First-principles data

HSE06 predicts that the point defect O_i in melt-quenched amorphous O60Ga40 (remark: this method missed its lab check; a learned potential made the glass; only 3 of 6 sites gave a value) has a standard deviation of the vertical 0 → +1 trap level above the valence band edge, taken over sites of 0.24 eV. HSE06 predicts that the point defect Ba_Al in melt-quenched amorphous O60Al40 (remark: this method missed its lab check; a learned potential made the glass; only 3 of 6 sites gave a value) has a standard deviation of the vertical 0 → -1 trap level above the valence band edge, taken over sites of 0.09 eV.